Computed values

[r2SCAN+rVV10 with HSE06 band edges] CdS(100) (F-43m) on Ag2BaS2(10-11) (P-3m1): VBM of CdS relative to Ag2BaS2 = -0.790 eV, CBM of CdS relative to Ag2BaS2 = -0.667 eV
[r2SCAN meta-GGA] rhombohedral Ga7S10 in R32, temperature: 300 K: wavenumber below which modes carry 50% of the heat in a polycrystal with 100 nm grains = 41 1/cm, wavenumber below which modes carry 90% of the heat in a polycrystal with 100 nm grains = 94 1/cm
[r2SCAN meta-GGA] orthorhombic MnSn3 in Cmce: total magnetic moment per atom = 0.00 μ_B/atom
[DD-RSH-CAM] beta-GaSe in P63/mmc, F on Se's site: (+/0) defect level above the top of the valence band = 1.00 eV, (+/0) defect level below the bottom of the conduction band = 1.20 eV, (0/−) defect level above the top of the valence band = 1.17 eV, (0/−) defect level below the bottom of the conduction band = 1.03 eV
[r2SCAN+rVV10] tetragonal CuZn2InSe4 in I-42m: calculated smallest direct gap = 0.70 eV
[r2SCAN meta-GGA] Ba3Ga2Ge3 in Cmcm: Fermi-level density of states = 0.27 per eV per atom
[r2SCAN+rVV10] rhombohedral ordered RbI0.5Br0.375Cl0.125 in R-3m (remark: without LO-TO splitting): maximum zone-center phonon frequency (no LO-TO splitting) = 107 1/cm
[r2SCAN+rVV10] cubic Fr2LaInCl6 in Fm-3m: calculated smallest direct gap = 3.17 eV, calculated band gap in the presence of spin-orbit coupling = 3.10 eV, calculated smallest direct gap including spin–orbit coupling (SOC) = 3.10 eV
[r2SCAN+rVV10] triclinic C8H9NO9Zn in P-1: distance to the convex hull = 247 meV atom⁻¹, cohesive energy of the solid = 4.79 eV/atom, density ρ = 2.13 g/cm3
[r2SCAN meta-GGA] monoclinic Zn2Ti3O8 in Pc: incompressibility = 179 GPa
[HSE06 + SOC] La2(CN2)NCl in Cmmm, electrons: maximum PF/τ at 300 K = 6.1 ×10¹⁰ W/(m K² s), maximum PF/τ at 600 K = 16 ×10¹⁰ W/(m K² s), maximum PF/τ at 900 K = 23 ×10¹⁰ W/(m K² s)
[r2SCAN meta-GGA] orthorhombic BaNi2S3 in Cmcm: c-axis electron effective mass = 1.4 m0, electron effective mass m_e* along the b direction = 16 m0, a-axis electron effective mass = 48 m0
[r2SCAN+rVV10] monoclinic SnI2Br2 in C2/c: calculated bandgap energy = 2.35 eV
[r2SCAN+rVV10] tetragonal La2MgCoSb in P4/mmm: cell volume per atom = 26.0 Å^3/atom
[GGA-PBEsol] Be2Cd2Se3Te in C2: m_e* = 0.16 m0
[r2SCAN meta-GGA] Be2SnSiP4 in I-4, Cu substituting for Be (site 1 of 2), 1 in 10: lattice constant a = 5.262 Å, unit cell dimension c = 10.60 Å, mean dopant-site bond length (CN = 4) = 2.252 Å, change in cell volume per atom = 0.599 %
[r2SCAN+U] HoFeO3 in Pnma (remark: in its own antiferromagnetic order; 4f moments left out): total magnetic moment per atom = 0.00 μ_B/atom [experimental value: saturation moment per atom = 0.0082 μB (orthoferrite, in a saturating field, weak ferromagnetic moment of canted antiferromagnet)]
[r2SCAN meta-GGA] rhombohedral YNi8In3 in R3m: lightness (L*) = 79, redness (a*) = 4, b* value = 10, C* (CIELAB color) = 11
[r2SCAN meta-GGA] orthorhombic Mg4Ni in Ibam: average atomic basin volume of magnesium from Bader analysis = 14.2 Å^3, average atomic basin volume of nickel from Bader analysis = 40.8 Å^3
[r2SCAN+rVV10] trigonal HfNb3Ga2C2 in P3m1: shear modulus G = 115 GPa, elastic modulus = 285 GPa
[r2SCAN+rVV10] film of ScAlN2(010) (Pmc21) [wurtzite (10-10)] on Si(111) (Fd-3m): ideal work of separation (W_sep) = 2.26 J m⁻², d_min (film–substrate) = 1.81 Å, interface dipole potential = -3.04 eV
[r2SCAN+rVV10] CsZnCl3 in C2/m: formation energy from the elements = -1.85 eV/atom
[r2SCAN meta-GGA] tetragonal Pd23Pt6Sb in I4/mmm, Pt 4f core level, reference: platinum, in space group 225: binding energy relative to the Fermi level = 70.86 eV, core-level shift = -0.21 eV, core-level binding energy shift due to initial-state effects = -0.36 eV, final-state contribution to the CLS = 0.15 eV
[r2SCAN+rVV10 with HSE06 band edges] SnSe(010) (Cmcm) on BaSnO3(100) (Pm-3m): VBM of SnSe relative to BaSnO3 = 2.37 eV, CBM of SnSe relative to BaSnO3 = 0.278 eV
[r2SCAN+rVV10] orthorhombic Rb2AuTaS4 in Fddd: electron effective mass m_e* along the b direction = 1.1 m0, a-axis electron effective mass = 1.6 m0, c-axis electron effective mass = 2.2 m0
[r2SCAN+U] tetragonal Cs2KV2F7 in I4/mmm: nearest-neighbour V–F distance = 2.06 Å, nearest-neighbour K–F distance = 2.91 Å, nearest-neighbour Cs–F distance = 2.98 Å
[HSE06 hybrid DFT] In2Te2S in C2/m: calculated smallest direct gap = 2.07 eV, calculated band gap in the presence of spin-orbit coupling = 1.78 eV, calculated smallest direct gap including spin–orbit coupling (SOC) = 1.93 eV
[r2SCAN meta-GGA] orthorhombic Yb2Ge in Pnma: lightness (L*) = 74, redness (a*) = 1, b* value = -2, C* (CIELAB color) = 2
[HSE06 hybrid DFT] GaP(110) (F-43m) on CuGaSe2(110) (I-42d): VBM of GaP relative to CuGaSe2 = -0.23 eV
[r2SCAN meta-GGA] Pb2HgSSe2 in Imm2: mean density of states in a window of roughly ±0.2 eV centred on E_F = 0.070 states/eV per atom
[r2SCAN+D4] trigonal As in P-3m1, sheet, 1-layer slab: cleavage energy E_cl = 0.24 J m⁻²
[r2SCAN meta-GGA] TiPd3Zn in C2/c: wavelength of the dip in R(λ) = 530 nm, R_min at the reflectivity dip = 51 %